Simulation summary

formula, space group, method, remark, result
BaSrO2, Pmmn, HSE06, -, total magnetic moment 0.00 μB per formula unit
HfLu3N4, Cmmm, r2SCAN, -, net moment per formula unit 0.00 μB
PtCo3Fe3Mn, P4mm, LDA, not the ground state; doubtful, total spin moment per formula unit 3.99 μB
Co2Cu3, R-3m, PBEsol, other calculations of this phase find no net moment, magnetic moment 3.12 μB/formula unit
V5Cu4, Fmmm, r2SCAN, -, magnetic moment per formula unit 0.00 μB
Cu2Ca2I, P-6m2, r²SCAN+rVV10, -, magnetic moment 0.00 μB/formula unit
CdAgAsS3, P4322, HSE06, -, magnetic moment 0.00 μB per formula unit
Ca3V2O8, R-3m, r²SCAN+U, -, total magnetic moment 0.00 μB/formula unit
CsZn4SbO7, P63mc, r²SCAN+rVV10, -, total spin moment 0.00 μB/formula unit
Sc6Si10O29, C2, r2SCAN, -, magnetic moment per formula unit 0.00 μB
EuLa2S2F4, I4/mmm, r2SCAN, the magnetic order is undecided, total spin moment 6.86 μB/formula unit
FePd2Co2Pt4, Cm, PBEsol, another spin order may be lower, magnetic moment 8.66 μB/formula unit
InAlO3, C2/m, HSE06, -, magnetic moment per formula unit 0.00 μB
PdMnTe2, P-3m1, PBEsol, -, magnetic moment 3.54 μB/formula unit
Rb2NaTlCl6, Fm-3m, r²SCAN+rVV10, -, magnetic moment 0.00 μB/formula unit
SrTcAs2, Imm2, r2SCAN, the magnetic order is undecided, magnetic moment per formula unit 0.79 μB